Simulation summary

trirutile CoTa$_{2}$O$_{6}$; r2SCAN+U; E$_{form}$ -2.81 eV/atom
La$_{2}$AgGa$_{3}$ in P3m1, no. 156; DFT (PBEsol); E$_{form}$ -0.58 eV/atom
RbNaZn2P2 in P-3m1; hybrid DFT (HSE06); E$_{form}$ -0.49 eV/atom
MoMnRh14 in P4/mmm; DFT (r2SCAN); E$_{form}$ -0.11 eV/atom